## SmBi2O4Br (P4/mmm), Ca on Sm's site
r2SCAN, against HSE06's band edges results
remark: 4f levels left out
acceptor ionization energy: 0.31 eV
depth of the defect's deepest level from the nearer band edge: 0.31 eV

## SrSb₂B₄O₁₂ (C2/c, No. 15), 121Sb nuclear gamma resonance (NGR) spectrum
DFT (r2SCAN) results
average isomer shift relative to InSb: 8.85 mm/s

## Mg₄BN₆C₂F (P2₁/m, No. 11)
r2SCAN+rVV10 results
net spin moment: 0.00 μ_B/atom

## SnZn₂SiN₄ (Pmn2₁, No. 31)
DFT (r2SCAN) results
shear modulus: 93 GPa
Young's modulus of elasticity: 237 GPa

## TiVO3 (R3c)
DFT (r2SCAN) results
remark: not the ground state
mass per unit volume: 4.717 g/cc
mean nearest-neighbour distance: 1.938 Å
cell parameter a: 5.037 Å
lattice parameter c: 14.12 Å
average distance from V to its 6 nearest neighbors: 2.066 Å
average distance from Ti to its 6 nearest neighbors: 2.020 Å

## Sn₂InMg₂ (P4/mbm, No. 127)
DFT (r2SCAN) results
average Bader volume of Mg: 7.7 Å³
average Bader volume of In: 28.9 Å³
average Bader volume of Sn: 40.0 Å³

## Sr₃P₆O₆N₈ (P3̄, No. 147)
hybrid DFT (HSE06) results
calculated smallest valence-to-conduction band separation at the same k-point: 6.02 eV

## Zn₉AgRh₂ (P4/mmm, No. 123)
DFT (r2SCAN) results
shear modulus: 47.0 GPa
Young's modulus of elasticity: 126 GPa
Poisson's ratio (μ): 0.34
mass per unit volume: 8.99 g/cc
bulk modulus (K): 130 GPa
elastic anisotropy (universal index): 1.7

## Hf₃AlN₂ (P6₃/mmc, No. 194)
DFT (r2SCAN) results
B_0: 193 GPa

## CoZrSi(201) surface (Pnma, No. 62)
DFT (r2SCAN) results
surface energy σ: 2.21 J/m2

## Na2Ga2Te3S (C2)
r2SCAN+rVV10 results
distance to the convex hull: 22 meV per atom
cohesive energy: 3.15 eV atom⁻¹
mass per unit volume: 4.18 g/cc
E_form (SOC): -0.784 eV atom⁻¹

## SnTa2O6 (C2/c), interstitial Ta
r2SCAN with HSE06 band edges results
ε(4+/5+) − E_v: 1.79 eV
E_c − ε(4+/5+): 1.24 eV
ε(3+/4+) − E_v: 1.96 eV
E_c − ε(3+/4+): 1.08 eV

## Al₅BeZn₅Mg₄Li₄NaTe₂₀ (I4̄, No. 82)
DFT (r2SCAN) results
B_0: 38 GPa

## Hf₂TaSe₆ (C2/m, No. 12)
DFT-PBEsol results
remark: doubtful: it includes the strain energy of another functional's geometry
ΔE_f: -1.14 eV atom⁻¹

## scheelite-type potassium pertechnetate (I4₁/a, No. 88), oxygen vacancy
hybrid DFT (HSE06) results
remark: further charges may be stable
ε(+/2+) − E_v: 1.61 eV
E_c − ε(+/2+): 3.16 eV
ε(0/+) − E_v: 2.83 eV
E_c − ε(0/+): 1.94 eV

## P-421m BaS3(100) on P63mc BeO(10-10)
r2SCAN+rVV10 with HSE06 band edges results
valence band offset ΔE_v (positive if lower in BeO): 2.50 eV
conduction band offset ΔE_c (positive if lower in BeO): -4.65 eV

## AuCuCa₂Sb₂ (Pm, No. 6)
DFT (r2SCAN) results
average net Bader charge per Ca atom: 1.40 e
average net Bader charge per Cu atom: -0.36 e
average net Bader charge per Au atom: -1.00 e
average net Bader charge per Sb atom: -0.72 e

## NbTa₃ (Cmcm, No. 63)
DFT (r2SCAN) results
remark: metallic, and in good metals electrons carry most of the heat
κ_el at 300 K from the Wiedemann–Franz relation: 35 W m-1 K-1
B/G ratio: 3.36
compressional wave velocity: 4.32 km/s
transverse sound velocity: 2.00 km/s
average sound velocity: 2.25 km/s
T_Debye: 255 K
minimum phonon thermal conductivity: 0.67 W m-1 K-1
measured: Nb0.25Ta0.75 (alloy, Im-3m): Debye temperature = 260 K

## AuCuGa (P3m1)
DFT-PBEsol results
ΔE_f: -0.08 eV atom⁻¹

## Ta₂LaKO₇ (P4₁22, No. 91)
DFT-PBEsol results
average volume per atom: 13.7 Å³/atom

## In₃Na₂Cl₅ (C2/m, No. 12)
hybrid DFT (HSE06) results
calculated band-gap energy: 2.41 eV

## BiCa₄Te₂I (I4/mmm, No. 139)
r2SCAN+rVV10 results
calculated band-gap energy: 1.30 eV

## magnesium telluride (MgTe) (F4̄3m, No. 216)
DD-r2SCANH with spin-orbit coupling results
minimum direct energy gap less the fundamental gap with the dielectric-dependent hybrid DD-r²SCANH: 0.00 eV

## Ca₃BO₃P (P6₃/mmc, No. 194)
hybrid DFT (HSE06) results
calculated band-gap energy: 3.31 eV